With HISS, we obtain for Co1 Ir1 Mo1 W1 (Pmmm, #47) ((001) in-plane biaxial strain of +2.4%, no out-of-plane cell relaxation) a lowest zone-center optical phonon frequency (negative if imaginary) of 110.5 cm-1.
With r2SCAN with HSE06 band edges, we obtain for a Tl-on-K antisite defect (Tl_K) in K1 O2 Tl1 (R-3m, #166) (under the most favorable growth conditions for the defect) (remark: further charges may be stable) a charge-state +2 formation energy (EF at the VB maximum) of -3.09 eV and a charge-state +1 formation energy (EF at the VB maximum) of -1.32 eV.
Calculations on Ca2MnAs2 (Ibam) with DFT (r2SCAN) yield a Ca RMS displacement per axis at 0 K of 0.054 Å, a Mn RMS displacement per axis at 0 K of 0.046 Å and an As RMS displacement per axis at 0 K of 0.044 Å.
With r2SCAN+U, we obtain for Co6 Mg1 O16 Zn4 (Cm, #8) an onset of opposite-spin states below the top of the valence band of 0.01 eV and an opposite-spin conduction band edge above the CBM of 0.90 eV.
Calculations on Ag1 Al2 Mg2 (C2/m, #12) with DFT (r2SCAN) yield an average QTAIM atomic volume of Mg of 7.1 Å3, an average QTAIM atomic volume of Ag of 32.3 Å3 and an average QTAIM atomic volume of Al of 23.0 Å3.
Calculations on FeGeSi30 (P1) with DFT (r2SCAN) yield an incompressibility of 96 GPa.
With DFT (r2SCAN), we obtain for K3CdH5 (I4/mcm) an incompressibility of 17 GPa.
With DFT (PBEsol), we obtain for ordered Cd0.6Hg0.4S (I-4m2, #119) a lowest zone-center optical phonon frequency (negative if imaginary) of 25.83 cm-1, a lattice thermal conductivity (κxx + κyy + κzz)/3 at room temperature of 2.083 W/mK, a κ_lat ⊥ c at room temperature of 2.411 W/mK and a mean phonon thermal conductivity κph at room temperature, excluding phonon-isotope scattering of 2.111 W/mK.
With DFT (r2SCAN), we obtain for Cr6 Ti1 V5 (Immm, #71) a maximum ρλ over the transport axes of 11.4 ×10⁻¹⁶ Ω m² and a transport spin polarization Pt of -3 %.
Calculations on the (100) surface of W2Mo8Cr (C2/m) (7.6 Å film) with DFT (r2SCAN) yield a mean nearest-neighbour (NN) spacing of 2.613 Å, a slab thickness between the outermost nuclei of 6.571 Å and a closest atom–atom distance of 2.573 Å.
Calculations on Y5Au4Al (P4/mmm) with DFT (r2SCAN) yield a plasma frequency of 4.19 eV, a root-mean-square Fermi velocity of 5.41 ×10⁵ m/s, a figure of merit ρ0λ of 16.1 ×10⁻¹⁶ Ω m², an ωp,min of 3.33 eV, an ωp,max of 4.56 eV and a resistivity–mean free path product along the best axis of 14.2 ×10⁻¹⁶ Ω m².
Calculations on B2 Cu1 F8 Tl1 (R-3, #148) with r2SCAN shifted to the HSE06 gap yield an E_onset (direct absorption, α = 1/μm) of 4.51 eV, a computed energy difference ΔE (absorption onset minus band gap) of 0.75 eV, an E_onset (direct absorption, α = 10/μm) of 8.81 eV, an α at 589 nm (direct transitions only) of 0.00 per μm and a maximum theoretical PV efficiency for a 0.5-micrometer-thick absorber (direct absorption only) of 0.0 %.
Calculations on Co1 Mg1 O7 P2 (P-1, #2) with r2SCAN+U yield a shortest P–O distance of 1.50 Å, a shortest Co–O distance of 1.96 Å and a shortest Mg–O distance of 2.00 Å.
Calculations on YCoSn2 (Cmcm) with DFT (r2SCAN) yield a net magnetization of 0.00 μ_B/atom.
Calculations on Cu1 Fe1 Pt2 (I4/mmm, #139) with DFT (r2SCAN) yield a site-resolved magnetic moment (Fe) of 3.44 Bohr magnetons, a site-resolved magnetic moment (Pt) of 0.34 Bohr magnetons and a site-resolved magnetic moment (Cu) of 0.05 Bohr magnetons.
Calculations on O6 Ra2 Se1 Zn1 (Fm-3m, #225) with DFT (r2SCAN) (remark: without LO-TO splitting) yield a maximum zone-center phonon frequency (no LO-TO splitting) of 586 cm-1.
Calculations on La2MgPtO6 (R-3) with DFT (r2SCAN) yield a La RMS displacement per axis at 298 K of 0.078 Å, a Mg RMS displacement per axis at 298 K of 0.068 Å, a Pt RMS displacement per axis at 298 K of 0.051 Å and an O RMS displacement per axis at 298 K of 0.097 Å.
With DFT (r2SCAN), we obtain for Ag1 Pt2 Sr2 (Immm, #71) an interband contribution to ε2 at 0.5 eV of 16, an interband contribution to ε2 at 0.75 eV of 16, an interband contribution to ε2 at 1 eV of 23, an interband contribution to ε2 at 1.25 eV of 12, an interband contribution to ε2 at 1.5 eV of 11 and an interband contribution to ε2 at 2 eV of 13.
Calculations on La1 Mn2 Ni3 (P6/mmm, #191) with DFT (r2SCAN) yield a reflectivity for light of wavelength 450 nm of 51 %, a reflectivity for light of wavelength 550 nm of 54 %, a reflectivity for light of wavelength 633 nm of 58 % and a reflectivity for light of wavelength 650 nm of 58 %.
Calculations on Ba1 Pb1 S6 Ta2 (P4/mmm, #123) with WC (remark: doubtful: it includes the strain energy of another functional's geometry) yield a ΔEf of -1.07 eV/atom.
With hybrid DFT (HSE06), we obtain for Ag1 Au1 F6 (P312, #149) a high-frequency dielectric constant of 6.22, an index of refraction of 2.49, an optical anisotropy Δn of 0.395, an electronic zero-frequency reflectivity R(0) of 0.183 and an electronic polarizability of 17.8 Å³ per formula unit.
Calculations on a Fe substitutional on Zn (Fe_Zn) in La1 O1 Sb1 Zn1 (P4/nmm, #129) with r2SCAN with HSE06 band edges yield a charge-state transition level (1+/0) referenced to the VBM of 0.05 eV, a charge-state transition level (1+/0) under the CBM of 0.53 eV and a charge-state transition level (0/1-) referenced to the VBM of 0.48 eV.
Calculations on Se substituting for Ge in chalcopyrite ZnGeP2 (I-42d) (10% Se) with DFT (r2SCAN) yield a lattice parameter a of 5.461 Å, a lattice parameter c of 10.81 Å, a doped-site bond distance d_avg, averaged over the 4 nearest neighbours of 2.524 Å and a volumetric strain based on volume per atom of 1.274 %.
With DFT (r2SCAN), we obtain for Co1 Sn2 Zr2 (C2/m, #12) a shear modulus μ of 57.9 GPa, a modulus of elasticity in tension of 149 GPa, a transverse contraction ratio of 0.28, a D_calc of 7.89 g/cm3, a bulk modulus of 113 GPa and a universal anisotropy index A^U of 0.59.
Calculations on As1 Bi1 Ca2 (P4/mmm, #123) with r2SCAN+rVV10 yield a ratio of absorption cross-section to particle volume for a small sphere suspended in water at wavelengths of 400 to 700 nm of 36 μm²/μm³ and a ratio of absorption cross-section to particle volume for a small sphere suspended in water at wavelengths of 700 to 1350 nm of 1.4 μm²/μm³.
With WC, we obtain for the (100) surface of FeBi2F8 (C2/m) (9.3 Å film) (remark: doubtful: it includes the strain energy of another functional's geometry) an E_surf of 1.15 J m-2.
With r2SCAN+rVV10 with HSE06 band edges, we obtain for interstitial H in SrMg2Bi2 (P-3m1) (in the growth that favours it most) a charge-state +1 formation energy (EF at the VB maximum) of 1.53 eV and a charge-state -1 formation energy (EF at the VB maximum) of 1.92 eV.
Calculations on Y7Rh20B14 (Fmmm) with DFT (r2SCAN) yield a shortest Rh–B distance of 2.12 Å and a shortest Y–Rh distance of 2.99 Å.
Calculations on Au3 Cd1 (Pm-3m, #221) with DFT (r2SCAN) (remark: metallic, and in good metals electrons carry most of the heat) yield an electron thermal conductivity ke at room temperature (WF law) of 120 W/mK, a B/G ratio of 8.08, a longitudinal sound velocity of 3.08 km/s, a vt of 1.00 km/s, an average sound velocity of 1.14 km/s, a Debye temperature of 130 K and a minimum phonon thermal conductivity of 0.41 W/mK.
Calculations on Mn3FeSi4 (R3) with DFT (r2SCAN) yield a ΔEf of -0.32 eV/atom.
Calculations on Ag1 Cl6 Sc1 Tl2 (I4/m, #87) with r2SCAN+rVV10 yield an in-plane (ab) electron effective mass of 2.4 m_e and an electron effective mass along the c axis of 3.6 m_e.
With r2SCAN+rVV10, we obtain for Rh1 Te2 Y6 (P-62m, #189) a DOS(EF) (with SOC) of 0.77 per eV per atom.